Simulation summary

r²SCAN run on Ti₂RuO (space group C2/m) finished: total magnetic moment = 0.00 μB/formula unit
r²SCAN run on Y2CrSbO7 (space group Imma) (remark: the magnetic order is undecided) finished: total spin moment per formula unit = 3.00 μB
r2SCAN+rVV10 run on Mn₂GeTaSe₆ (space group C2/m) (remark: the magnetic order is undecided) finished: total magnetic moment = 1.25 μB per formula unit
r²SCAN run on NaFeNbO4 (space group P4322) finished: total magnetic moment = 0.00 μB/formula unit